crystal & space group & case & method & result \\
\hline
CuIn2PSe2 & I-4m2 & - & sX-LDA & calculated smallest direct gap 0.905 eV; hole effective mass (harmonic mean over directions) 0.219 mₑ \\
BiAlTe₃ & P2₁/m, monoclinic & - & r²SCAN+rVV10 shifted to the HSE06 gap & n(589 nm) at 30° from c 3.75; real part of the refractive index for E ∥ b at 589 nm 4.56; 589 nm refractive index along an indicatrix axis inclined at 32° to a 4.85 \\
MnV2O6 & Pbcn & - & r2SCAN meta-GGA & calculated density 4.63 g/cm3; signed distance to the hull of all other phases (positive above) 11 meV/atom; cohesive energy 5.74 eV atom⁻¹ \\
Gd2Cl3 & C2/m & - & r²SCAN+rVV10 & ΔEf -2.19 eV atom⁻¹ \\
ordered Mg₀.₂Zn₀.₈S & P3m1, trigonal & - & r2SCAN meta-GGA & Fröhlich coupling constant α for electrons 0.611; electron polaron binding energy 27 meV; effective mass of the electron polaron 0.24 mₑ; mean polar LO phonon energy 44 meV \\
Mg₂CoCr₃S₈ & R3̄m, rhombohedral & at a temperature of 300 K & r2SCAN meta-GGA & phonon frequency at 50% of cumulative κ_lat (grain size 100 nm) 94 cm-1; phonon frequency at 90% of cumulative κ_lat (grain size 100 nm) 231 cm-1 \\
HfRh₆Sn & P4/mmm, tetragonal & point defect Pb_Sn, substituted fraction x = 1/4 & r2SCAN meta-GGA & cell length a 3.930 Å; unit cell dimension c 7.857 Å; average distance from the dopant site to its 12 nearest neighbors 2.812 Å; change in cell volume per atom 0.614 % \\
Ba₃Fe₂O₅Te & P4/mmm, tetragonal & - & r2SCAN meta-GGA & largest on-site spin moment (sphere-integrated) 3.58 μB \\